First-principles data

Crystal; Symmetry; Case; Functional; Remark; Result
SrPd3As; P4/nmm; -; DFT-r2SCAN; -; "wavelength (dip in reflectance) 430 nm; reflectance (dip in reflectance) 43 %"
Gd2BiAuO6; P-1; -; DFT-r2SCAN; -; "mean Bader basin volume (Gd) 14.5 Å³; mean Bader basin volume (Bi) 17.5 Å³; mean Bader basin volume (Au) 18.1 Å³; mean Bader basin volume (O) 13.3 Å³"
CuAl2 on H-terminated diamond(001); -; -; DFT-r2SCAN; -; interface energy 1.33 J/m²
Li3Pu3SnS8; R-3m; -; DFT-r2SCAN; -; "mean Bader basin volume (Li) 4.0 Å³; mean Bader basin volume (Pu) 20.4 Å³; mean Bader basin volume (Sn) 14.9 Å³; mean Bader basin volume (S) 30.9 Å³"
Zr3SnO8; I-42m; electrons; r2SCAN with spin–orbit coupling; -; "highest power factor over relaxation time (300 K) 17 ×10¹⁰ W/(m K² s); highest power factor over relaxation time (600 K) 34 ×10¹⁰ W/(m K² s); highest power factor over relaxation time (900 K) 41 ×10¹⁰ W/(m K² s)"
Pd2Se; C2/c; -; DFT-r2SCAN; -; "mean Bader basin volume (Pd) 15.9 Å³; mean Bader basin volume (Se) 17.7 Å³"
amorphous (Al2O3)0.389(ZrO2)0.542(TiO2)0.069; -; -; r2SCAN+rVV10; a learned potential made the glass; density 4.24 g/cm³
GeNbO4; P1; no spin; DFT-r2SCAN; -; "density 4.84 g/cm³; cohesive energy 5.93 eV/atom"
C13H15FO2; P-1; -; r2SCAN+rVV10; -; "energy above hull 184 meV/atom; cohesive energy 4.82 eV/atom; density 1.42 g/cm³"
ZrTi2Sb; P42/mmc; -; DFT-r2SCAN; -; "largest atomic moment 0.78 μB; magnetisation 0.00 T; size of the spin polarisation at Fermi level 0.00 %; lead of parallel spins over the best other order -10 meV per magnetic atom"
Au3Ag2; C2/m; at 4 GPa; MACE-MPA-0 (machine-learned potential); -; lowest optical phonon at the zone centre (negative if imaginary) 62.44 cm⁻¹
amorphous Ag16Si26S58; -; -; r2SCAN+rVV10; "a learned potential made the glass; this method failed its lab check; its conductivities tend to be low"; "Allen-Feldman thermal conductivity at 300 K 0.281 W/(m K); thermal diffusivity at 300 K 0.179 mm²/s"